DFT results

Formula; Symmetry; Method; Result
MgP2; Pna21; r²SCAN; "principal EFG component Vzz at the Mg site -0.72 ×10²¹ V/m²; asymmetry parameter of the electric field gradient at Mg 0.54; abs(CQ) for Mg 3.45 MHz; Mg NQR frequency ν_NQR (highest line) 0.984 MHz"
Cr5KTe8; C2/m; r2SCAN+rVV10; "principal EFG component Vzz at the K site -1.12 ×10²¹ V/m²; asymmetry parameter of the electric field gradient at K 0.77; abs(CQ) for K 1.63 MHz; K NQR frequency ν_NQR (highest line) 0.889 MHz"
HfNaO5P; C2/c; r²SCAN; "principal EFG component Vzz at the Na site -2.29 ×10²¹ V/m²; asymmetry parameter of the electric field gradient at Na 0.45; abs(CQ) for Na 5.76 MHz; Na NQR frequency ν_NQR (highest line) 2.97 MHz; principal EFG component Vzz at the Hf site -52.5 ×10²¹ V/m²; asymmetry parameter of the electric field gradient at Hf 0.29"
C6N2Se2S2Cl2; P21/c; r2SCAN+rVV10; "principal EFG component Vzz at the S site -18.8 ×10²¹ V/m²; asymmetry parameter of the electric field gradient at S 0.75; abs(CQ) for S 31.5 MHz; S NQR frequency ν_NQR (highest line) 17.2 MHz; principal EFG component Vzz at the Cl site 35.5 ×10²¹ V/m²; asymmetry parameter of the electric field gradient at Cl 0.09"
CuF6NiPb; C2/c; r2SCAN+U; "principal EFG component Vzz at the Pb site 9.28 ×10²¹ V/m²; asymmetry parameter of the electric field gradient at Pb 0.99; principal EFG component Vzz at the Cu site 29.9 ×10²¹ V/m²; asymmetry parameter of the electric field gradient at Cu 0.02; abs(CQ) for Cu 159 MHz; Cu NQR frequency ν_NQR (highest line) 79.5 MHz"
C2FLa2; C2/c; r²SCAN; "principal EFG component Vzz at the F site -1.60 ×10²¹ V/m²; asymmetry parameter of the electric field gradient at F 0.53"
RbInI4; R3c; r2SCAN+rVV10; "principal EFG component Vzz at the Rb site -2.02 ×10²¹ V/m²; asymmetry parameter of the electric field gradient at Rb 0.62; abs(CQ) for Rb 6.53 MHz; Rb NQR frequency ν_NQR (highest line) 3.47 MHz; principal EFG component Vzz at the In site -2.53 ×10²¹ V/m²; asymmetry parameter of the electric field gradient at In 0.92"
CsB5O6(OH)4·2H2O; C2/c; r2SCAN+rVV10; "principal EFG component Vzz at the Cs site -7.56 ×10²¹ V/m²; asymmetry parameter of the electric field gradient at Cs 0.62; abs(CQ) for Cs 0.627 MHz; Cs NQR frequency ν_NQR (highest line) 0.129 MHz"
CuPt-ordered AlAs2Ga; R3m; r²SCAN; "principal EFG component Vzz at the Ga site 0.107 ×10²¹ V/m²; asymmetry parameter of the electric field gradient at Ga 0.00; abs(CQ) for Ga 0.441 MHz; Ga NQR frequency ν_NQR (highest line) 0.221 MHz; principal EFG component Vzz at the Al site 0.03 ×10²¹ V/m²; asymmetry parameter of the electric field gradient at Al 0.00"
Ag2Au4CaGe; R-3m; r²SCAN; "principal EFG component Vzz at the Ge site -6.62 ×10²¹ V/m²; asymmetry parameter of the electric field gradient at Ge 0.00; abs(CQ) for Ge 31.4 MHz; Ge NQR frequency ν_NQR (highest line) 5.23 MHz"
Br4ClTl5; Immm; r2SCAN+rVV10; "principal EFG component Vzz at the Cl site -0.50 ×10²¹ V/m²; asymmetry parameter of the electric field gradient at Cl 0.36; abs(CQ) for Cl 0.989 MHz; Cl NQR frequency ν_NQR (highest line) 0.505 MHz"
NiRh2Sn; I4/mmm; r²SCAN; "principal EFG component Vzz at the Sn site -4.16 ×10²¹ V/m²; asymmetry parameter of the electric field gradient at Sn 0.00"
V4MoMn3; P4/mmm; r²SCAN; "principal EFG component Vzz at the Mo site 6.02 ×10²¹ V/m²; asymmetry parameter of the electric field gradient at Mo 0.00; abs(CQ) for Mo 3.20 MHz; Mo NQR frequency ν_NQR (highest line) 0.961 MHz"
AgGaSSe; Cc; r²SCAN; "principal EFG component Vzz at the Se site -19.4 ×10²¹ V/m²; asymmetry parameter of the electric field gradient at Se 0.77; principal EFG component Vzz at the S site -7.98 ×10²¹ V/m²; asymmetry parameter of the electric field gradient at S 0.89; abs(CQ) for S 13.4 MHz; S NQR frequency ν_NQR (highest line) 7.52 MHz"
FePdSb2Zr2; I-42d; r²SCAN; "principal EFG component Vzz at the Sb site -3.50 ×10²¹ V/m²; asymmetry parameter of the electric field gradient at Sb 0.84; abs(CQ) for Sb 45.9 MHz; Sb NQR frequency ν_NQR (highest line) 12.5 MHz"
CoNdSi; P4/nmm; r²SCAN; "principal EFG component Vzz at the Co site -4.92 ×10²¹ V/m²; asymmetry parameter of the electric field gradient at Co 0.74; abs(CQ) for Co 49.9 MHz; Co NQR frequency ν_NQR (highest line) 10.1 MHz; principal EFG component Vzz at the Si site 1.09 ×10²¹ V/m²; asymmetry parameter of the electric field gradient at Si 0.31"